crystal, symmetry, case, method, result
MgNi2P, No. 62, -, "PBEsol+DMFT at 600 K with a fixed double counting, paramagnetic", "paramagnetic DMFT band gap 0.0 eV; DMFT mass enhancement 1.24; linear specific-heat coefficient γ (DMFT, per f.u.) 4.4 mJ/(mol K²); maximum instantaneous local moment along a single axis (DMFT) 0.93 μ_B; max. long-lived local moment m_z (DMFT, PM phase) 0.00 μ_B"
LiMgSc5V2N8, No. 156, -, "r²SCAN+DMFT at 600 K with a fixed double counting, paramagnetic", "paramagnetic DMFT band gap 0.0 eV; maximum instantaneous local moment along a single axis (DMFT) 2.06 μ_B; max. long-lived local moment m_z (DMFT, PM phase) 1.25 μ_B"
Fe5Co, No. 65, -, "r²SCAN+DMFT at 600 K with a fixed double counting, paramagnetic", "paramagnetic DMFT band gap 0.0 eV; maximum instantaneous local moment along a single axis (DMFT) 2.48 μ_B; max. long-lived local moment m_z (DMFT, PM phase) 2.07 μ_B"
Sr2FeCo2NiP4, No. 115, "double counting: fixed, bands: pbesol, kelvin: 600", "PBEsol+DMFT at 600 K with a fixed double counting, paramagnetic", "paramagnetic DMFT band gap 0.0 eV; DMFT mass enhancement 1.59; linear specific-heat coefficient γ (DMFT, per f.u.) 48.4 mJ/(mol K²); max. long-lived local moment m_z (DMFT, PM phase) 0.83 μ_B; maximum instantaneous local moment along a single axis (DMFT) 1.89 μ_B"